Calculated properties

At the r2SCAN level, Co2GaGeMn2 [Pmc21] shows a unit-cell volume (12 atoms) of 152.4 Å³ and a volume per atom of 12.70 Å³.
At the r2SCAN+U level, Au2CuFeO4 [P2/m] shows a unit-cell volume of 97.04 Å³ and a number of formula units Z of 1.
According to PBE, ZnAl2Se4 [I-4] has a cell volume V (14 atoms) of 349.0 Å³.
At the r2SCAN level, KOCN [Pbcm] shows a unit cell volume (Z = 4) of 256.0 Å³.
According to PBEsol, C2InSbV4 [P-6m2] has a cell volume of 105.0 Å³ and a number of formula units Z of 1.
According to r2SCAN, O14S4Si [P21/c] has a volume of the conventional unit cell of 1258 Å³ and a number of atoms in the cell of 76.
At the AM05 level, NaKNb2O6 [R3] (remark: doubtful) shows a unit-cell volume (hexagonal axes) of 380.1 Å³ and a number of formula units Z of 3.
According to PET-OMAD-S (machine-learned potential), HNSr [I4mm] has a unit cell volume of 83.69 Å³, a number of atoms in the cell of 6 and a volume per atom of 13.95 Å³.
According to HSE06, RbSe3 [P-1] has a volume of the unit cell of 562.6 Å³ and a number of formula units Z of 4.
At the PBEsol level, Fe3Pt4In [Pmmm] shows a unit-cell volume of 115.0 Å³, a number of formula units Z of 1 and a volume per atom of 14.38 Å³.
According to r2SCAN, HgMgS4Zn2 [I-42m] has a volume of the conventional unit cell (16 atoms) of 348.5 Å³.
According to HSE06+D3, As2Te3 [P21/m] has a unit cell volume of 1042 Å³, a number of formula units Z of 8 and a volume per atom of 26.06 Å³.
According to r2SCAN, ZnHgAsBr [R3m] has a conventional cell volume (hexagonal axes, 12 atoms) of 329.9 Å³.
According to r2SCAN, Co5Sc2Si2Ti [P4/mbm] has a volume of the unit cell (20 atoms) of 267.8 Å³.
According to r2SCAN, Al4As3P [I-42m] has a unit cell volume of 355.5 Å³, a number of formula units Z of 2 and a volume per atom of 22.22 Å³.
According to PET-OMat-S (machine-learned potential), orthorhombic PtSi [Pnma] has a cell volume (Z = 4) of 122.5 Å³.
According to PET-OMAD-S (machine-learned potential), Ag3In4 [I4/mmm] has a cell volume (14 atoms) of 298.3 Å³ and a volume per atom of 21.31 Å³.
At the r2SCAN level, SSc2Tl [R-3m] shows a volume of the unit cell (hexagonal axes) of 252.2 Å³, a number of formula units Z of 3 and a volume per atom of 21.02 Å³.
At the PBEsol level, Ga3B2NAs4 [R3m] shows a unit cell volume (hexagonal axes) of 495.6 Å³, a number of atoms in the cell of 30 and a volume per atom of 16.52 Å³.
According to r2SCAN, Ag4Au5Zn [P4/mmm] has a unit cell volume (10 atoms) of 170.2 Å³ and a volume per atom of 17.02 Å³.
At the PET-OMAD-S (machine-learned potential) level, RbNaCdTe2 [I-4m2] shows a cell volume (10 atoms) of 336.0 Å³.
At the r2SCAN level, stishovite (O2Si) shows a unit cell volume (Z = 2) of 46.78 Å³.
At the r2SCAN level, GeLiMn [F-43m] shows a unit cell volume (12 atoms) of 215.2 Å³.
At the r2SCAN level, TiTaAl6 [P4/mmm] shows a conventional cell volume (8 atoms) of 125.2 Å³ and a volume per atom of 15.65 Å³.
At the r2SCAN+U level, O5Ti2V [Cmcm] shows a unit-cell volume (Z = 4) of 370.9 Å³.
According to HSE06, CSi6Sn5 [C2] has a volume of the unit cell of 557.1 Å³ and a number of formula units Z of 2.
At the r2SCAN level, Cu3O12W4Y [Im-3] shows a unit cell volume of 434.8 Å³ and a number of formula units Z of 2.
According to r2SCAN, stannite Cu2S4SnZn has a unit cell volume of 317.0 Å³, a number of atoms in the cell of 16 and a volume per atom of 19.81 Å³.
According to HSE06, CoNi6W [P4/mmm] has a unit cell volume (8 atoms) of 90.56 Å³ and a volume per atom of 11.32 Å³.
According to r2SCAN, NaNbS2 [P-6m2] has a cell volume V of 71.99 Å³ and a number of formula units Z of 1.
At the r2SCAN level, CaLa8O26Si6Sr [P3] shows a cell volume V (42 atoms) of 584.2 Å³ and a volume per atom of 13.91 Å³.
At the r2SCAN level, Co3Ge2Lu [P6/mmm] shows a volume of the conventional unit cell (6 atoms) of 83.70 Å³.